Computed values

compound; symmetry; system; theory; result
CuInSeS; I212121, #24; -; hybrid DFT (HSE06); "maximum directional lattice thermal conductivity κ_lat at T = 300 K (BTE with HSE06 force constants) 5.86 W/(m·K); increase in lattice thermal conductivity on isotopic purification at 300 K (HSE06) 0.44 %"
Mg2W3O8; P63mc, #186; temperature: 300; hybrid DFT (HSE06); "maximum directional lattice thermal conductivity κ_lat at T = 300 K (BTE with HSE06 force constants) 23.91 W/(m·K); κL,avg (300 K, isotopically pure, BTE, HSE06) 19.84 W/(m·K); Γ_4ph/Γ_total of heat-carrying modes (300 K, BTE, HSE06) 2.0 %; thermal-conductivity-weighted median phonon mean free path at 300 K from HSE06 BTE calculations 96.1 nm; lattice thermal conductivity along the a axis at 300 K from the Boltzmann transport equation with HSE06 23.91 W/(m·K); HSE06-BTE κl ∥ b at 300 K 23.91 W/(m·K)"
Mg2In2S5; P-3m1, #164; temperature: 300; HSE06+D3; "maximum directional lattice thermal conductivity κ_lat at T = 300 K (BTE with HSE06 force constants) 9.38 W/(m·K); κL,avg (300 K, isotopically pure, BTE, HSE06) 6.92 W/(m·K); Γ_4ph/Γ_total of heat-carrying modes (300 K, BTE, HSE06) 12.3 %; thermal-conductivity-weighted median phonon mean free path at 300 K from HSE06 BTE calculations 39.4 nm; lattice thermal conductivity along the a axis at 300 K from the Boltzmann transport equation with HSE06 9.38 W/(m·K); HSE06-BTE κl ∥ b at 300 K 9.38 W/(m·K)"
wulfenite (lead molybdate); I41/a, #88; -; hybrid DFT (HSE06); maximum directional lattice thermal conductivity κ_lat at T = 300 K (BTE with HSE06 force constants) 0.92 W/(m·K)
Cd2HfO4; C2/m; temperature: 300; hybrid DFT (HSE06); "maximum directional lattice thermal conductivity κ_lat at T = 300 K (BTE with HSE06 force constants) 9.77 W/(m·K); κL,avg (300 K, isotopically pure, BTE, HSE06) 7.01 W/(m·K); Γ_4ph/Γ_total of heat-carrying modes (300 K, BTE, HSE06) 12.5 %; thermal-conductivity-weighted median phonon mean free path at 300 K from HSE06 BTE calculations 22.3 nm; lattice thermal conductivity along the a axis at 300 K from the Boltzmann transport equation with HSE06 4.75 W/(m·K); HSE06-BTE κl ∥ b at 300 K 9.77 W/(m·K)"
wurtzite zinc oxide; P63mc, #186; -; hybrid DFT (HSE06); maximum directional lattice thermal conductivity κ_lat at T = 300 K (BTE with HSE06 force constants) 58.56 W/(m·K)
In2Si2O7 (indium disilicate); C2/m, #12; -; hybrid DFT (HSE06); maximum directional lattice thermal conductivity κ_lat at T = 300 K (BTE with HSE06 force constants) 10.71 W/(m·K)